Calculated properties

With r²SCAN+D3(BJ), we obtain for SbBP2 (P3m1, No. 156) a unit cell volume (4 atoms) of 70.40 Å³.

With DFT-HSE06, we obtain for CuCd2AlS4 (I-4) a unit cell volume (Z = 2) of 349.0 Å³.

Calculations on CaGdAgS3 (C2/m) with r²SCAN+rVV10 yield a unit cell volume (24 atoms) of 530.9 Å³ and a volume per atom of 22.12 Å³.

With r²SCAN+rVV10, we obtain for Sn2ZnPbCl8 (P-1, No. 2) a unit cell volume (12 atoms) of 307.3 Å³ and a volume per atom of 25.61 Å³.

Calculations on SrNiO3 (C2/m) with r²SCAN+U+rVV10 yield a unit cell volume of 682.2 Å³ and a number of formula units Z of 12.

With DFT-PBEsol, we obtain for BaSO3 (P21/m) a unit cell volume (Z = 2) of 159.1 Å³ and a volume per atom of 15.91 Å³.

Calculations on Ni3LiO4 (Immm, No. 71) with r²SCAN+U yield a unit cell volume (32 atoms) of 281.9 Å³.

Calculations on MnMg3O4 (Cmmm, No. 65) with r²SCAN+rVV10 yield a unit cell volume of 154.2 Å³ and a number of formula units Z of 2.